With rev-vdW-DF2, we obtain for Ge2SSe (P21/m) a conventional cell volume of 177.5 Å³ and a number of atoms in the cell of 8.

Calculations on In5NP2As2 (R3m, rhombohedral) with GFN1-xTB (tight binding) yield a conventional cell volume (hexagonal axes, 30 atoms) of 747.9 Å³.

With r²SCAN, we obtain for Ba2Ni2As2N (P-1, triclinic) a unit cell volume of 147.4 Å³, a number of atoms in the cell of 7 and a volume per atom of 21.06 Å³.

With MACE-MPA-0 (machine-learned potential), we obtain for Zn2SbTi3O8 (R-3m, rhombohedral) a conventional cell volume (hexagonal axes) of 502.8 Å³ and a number of atoms in the cell of 42.

With r²SCAN, we obtain for Y3Ru (Pnma, orthorhombic) a cell volume (Z = 4) of 430.1 Å³ and a volume per atom of 26.88 Å³.

Calculations on TiWReAu (P4/nmm, tetragonal) with r²SCAN yield a unit cell volume (Z = 2) of 126.5 Å³.

With PBEsol, we obtain for Cu2WO4 (Fd-3m, cubic) a cell volume of 633.0 Å³ and a number of formula units Z of 8.

With HSE06, we obtain for PbHgF3 (C2/m, monoclinic) a unit cell volume (20 atoms) of 361.2 Å³.

With LDA, we obtain for Y6Al2O (Fm-3m, cubic) a unit cell volume (36 atoms) of 816.4 Å³ and a volume per atom of 22.68 Å³.

With PBEsol, we obtain for HfZrAsP (P-3m1, trigonal) a unit cell volume of 148.5 Å³, a number of formula units Z of 2 and a volume per atom of 18.56 Å³.

Calculations on WCrAsO (P4/nmm) with r²SCAN yield a volume of the unit cell of 139.2 Å³, a number of formula units Z of 2 and a volume per atom of 17.40 Å³.

Calculations on cubic GeTe (Fm-3m) with LDA yield a unit-cell volume (Z = 4) of 203.5 Å³.

With HSE06, we obtain for potassium phosphide (K3P) (P63/mmc, hexagonal) a volume of the conventional unit cell of 282.5 Å³, a number of atoms in the cell of 8 and a volume per atom of 35.31 Å³.

Calculations on SrLaFe2O6 (Fm-3m, cubic) with PBEsol yield a volume of the unit cell of 437.3 Å³ and a number of formula units Z of 4.

Calculations on Cd3PSb (Cmme) with PBE yield a unit cell volume (20 atoms) of 551.6 Å³.

With r²SCAN, we obtain for NbMoCr2C2 (Pm, monoclinic) a conventional cell volume (Z = 1) of 68.83 Å³ and a volume per atom of 11.47 Å³.